crystal	symmetry	theory	remark	result
Pb2Cu2ZnO2S2	I4/mmm	LDA+U	-	volume of the conventional unit cell (18 atoms) 262.5 Å³
Li2GeSe3	Imm2, #44	SG4	-	volume of the unit cell 277.6 Å³; number of atoms in the cell 12; volume per atom 23.13 Å³
VAu intermetallic	P21/m, #11	PBEsol	-	cell volume V 60.50 Å³; number of formula units Z 2
NbW4 intermetallic	I4/mmm, #139	PBEsol	-	cell volume 160.0 Å³; number of atoms in the cell 10; volume per atom 16.00 Å³
ScAuC (scandium gold carbide)	P63mc, #186	PBEsol	-	unit cell volume 86.39 Å³; number of formula units Z 2
LiCaBN2	I-4m2	AM05+U	-	volume of the unit cell (10 atoms) 160.7 Å³; volume per atom 16.07 Å³
Cd2Cs2Br5Cl	I4/mmm, #139	r2SCAN	-	volume of the unit cell 665.1 Å³; number of atoms in the cell 20
Si5Ge3	P-43m, #215	PBEsol	-	unit cell volume 167.5 Å³; number of formula units Z 1
Zn2In2O5	R3m	r2SCAN	-	unit cell volume (hexagonal axes) 348.0 Å³; number of atoms in the cell 27
Ga3NP2	P3m1, #156	PET-MAD-S 1.6 (machine-learned potential)	-	cell volume V (Z = 2) 205.7 Å³
L12 TiZn3	Pm-3m	PBE	-	volume of the conventional unit cell (4 atoms) 60.30 Å³
PtMgPb intermetallic	Imma, #74	PET-OMAD-S (machine-learned potential)	-	cell volume V 244.1 Å³; number of atoms in the cell 12; volume per atom 20.34 Å³
Co2Sn2Ge (cobalt tin germanide)	P6/mmm, #191	r2SCAN	-	conventional cell volume 566.1 Å³; number of formula units Z 6
Mn2Ti3N5 (manganese titanium nitride)	I4/mmm, #139	r2SCAN	-	unit cell volume 188.2 Å³; number of atoms in the cell 20
lutetium cobalt oxide perovskite	Pnma, #62	r2SCAN	-	cell volume (Z = 4) 198.2 Å³; volume per atom 9.910 Å³
SrSnF6 (strontium tin fluoride)	Fm-3m, #225	PET-MAD-S 1.6 (machine-learned potential)	-	cell volume V 673.5 Å³; number of atoms in the cell 32; volume per atom 21.05 Å³
In3SbTe3	R3m, #160	r2SCAN+rVV10	-	unit cell volume (hexagonal axes, 21 atoms) 741.5 Å³
Hg2SeTe	P3m1, #156	Stillinger-Weber (force field)	-	unit cell volume 123.3 Å³; number of formula units Z 1
Hf2TaTe2 (hafnium tantalum telluride)	I4/mmm, #139	r2SCAN+rVV10	-	unit cell volume 238.0 Å³; number of atoms in the cell 10; volume per atom 23.80 Å³
TiAu2Cu intermetallic	P4/mmm, #123	r2SCAN	-	cell volume V (4 atoms) 62.80 Å³; volume per atom 15.70 Å³
Th3O4S2	I4/mmm, #139	r2SCAN+rVV10	-	volume of the unit cell (18 atoms) 299.2 Å³; volume per atom 16.62 Å³
Ta2Pt	I4/mmm	EAM (force field)	doubtful: it relaxed to a cell whose proportions differ from the given one's by over 8%	volume of the unit cell (6 atoms) 100.9 Å³
Sc5Rh2Pt intermetallic	I4/mcm, #140	r2SCAN	-	unit cell volume (Z = 4) 621.4 Å³
Ga2InPAs2	P3m1	PBEsol	-	unit cell volume 282.8 Å³; number of formula units Z 2; volume per atom 23.57 Å³
LiHgP (lithium mercury phosphide)	F-43m, #216	PBEsol	-	unit-cell volume 222.8 Å³; number of formula units Z 4; volume per atom 18.57 Å³
Ba4SiSeI2	P2/m, #10	r2SCAN+rVV10	-	unit-cell volume 332.0 Å³; number of atoms in the cell 8
Na2SrPbBr6	R3	PBEsol	-	volume of the unit cell (hexagonal axes, 30 atoms) 987.0 Å³
MnMoGe2 (manganese molybdenum germanide)	P21, #4	MACE-MPA-0 (machine-learned potential)	-	cell volume 118.9 Å³; number of formula units Z 2
Cs2PaI5Br	I4mm	r2SCAN+rVV10	-	cell volume 812.5 Å³; number of formula units Z 2; volume per atom 45.14 Å³
InSn4	Ccce	LDA	-	volume of the conventional unit cell (Z = 4) 538.2 Å³; volume per atom 26.91 Å³
antiperovskite Ca3GeN	-	r2SCAN	-	unit cell volume (5 atoms) 110.3 Å³
GaAs	I4mm	LDA	-	unit cell volume 77.98 Å³; number of atoms in the cell 4